{"formula": "intermetallic TiVRu₂", "sg": "P4/mmm, No. 123", "xc": "r2SCAN meta-GGA", "ħω_p (intraband, unscreened) [eV]": 5.11, "unscreened plasma energy (minimum over polarisation directions) [eV]": 5.03, "energy of the lowest plasmon mode [eV]": 10.89, "solar absorptance of an opaque sample [%]": 40, "visible transmittance T_vis at a film thickness of 10 nm [%]": 9, "width of the hyperbolic frequency range [eV]": 0.00}
{"formula": "VO₂(R)", "measured": "density 4.65 g/cm³ (C4 (rutile type)), a = 4.54 Å (rutile, X-ray diffraction)", "xc": "r2SCAN meta-GGA", "volumetric mass density [g/cm³]": 4.722, "⟨dNN⟩ [Å]": 1.910, "a [Å]": 4.540, "c [Å]": 2.830, "mean interatomic distance between vanadium and its 6 nearest neighbouring atoms [Å]": 1.916}
{"formula": "Au3AlBi2", "sg": "Pm", "xc": "r2SCAN meta-GGA", "imaginary dielectric function ε2 (interband only) at 3 eV": 12, "imaginary dielectric function ε2 (interband only) at 5 eV": 4.7}
{"formula": "monoclinic InVO4", "sg": "C2/m", "xc": "r2SCAN meta-GGA", "maximum polar LO phonon wavenumber [cm^-1]": 1054}